Simulation summary

r2SCAN gives Y2MnCo2 (Cmce) a ρ of 6.11 g/cm3, an energy above the lowest-energy combination of other phases of 75 meV per atom, an E<sub>coh</sub> of 4.24 eV/atom and a D(E<sub>F</sub>) of 0.70 per eV per atom.
r2SCAN+rVV10 predicts that Mg<sub>3</sub>(TeO<sub>3</sub>)<sub>2</sub>Br<sub>2</sub> (C2/m) (remark: elastically unstable) has a ρ of 4.21 g/cm3.
r2SCAN predicts that Pb<sub>2</sub>Sn<sub>2</sub>HgSe<sub>5</sub> (Cm) has a ρ of 7.257 g/cm3, a nearest-neighbor distance averaged over all atoms of 2.773 Å, a lattice constant a of 7.586 Å, a lattice parameter b of 4.334 Å, a cell parameter along the c axis of 17.38 Å and a lattice parameter β (conventional cell) of 92.44 °.
r2SCAN gives CuIn<sub>2</sub>Si<sub>2</sub>N<sub>5</sub> (Cmc2<sub>1</sub>) a ρ of 5.62 g/cm3, an energy above the lowest-energy combination of other phases of 61 meV per atom and an E<sub>coh</sub> of 4.78 eV/atom.
r2SCAN+rVV10 predicts that α-HC(NH<sub>2</sub>)<sub>2</sub>SnI<sub>3</sub> (Amm2) has a ρ of 3.66 g/cm3, an energy above the lowest-energy combination of other phases of 64 meV per atom and an E<sub>coh</sub> of 3.43 eV/atom.
r2SCAN predicts that NiAs-type NiSb has a ρ of 8.75 g/cm3, an energy above the lowest-energy combination of other phases of -76 meV per atom, an E<sub>coh</sub> of 3.85 eV/atom and a D(E<sub>F</sub>) of 0.43 per eV per atom. Measurements on it find a density of 8.23 g/cm³ (breithauptite, specific gravity).
r2SCAN gives Zn<sub>4</sub>Te<sub>3</sub>Se (P-43m) a ρ of 5.55 g/cm3, an energy above the lowest-energy combination of other phases of 18 meV per atom and an E<sub>coh</sub> of 2.52 eV/atom.
r2SCAN+U gives double perovskite Ca<sub>2</sub>FeWO<sub>6</sub> a ρ of 5.85 g/cm3 and an energy above the lowest-energy combination of other phases of -13 meV per atom.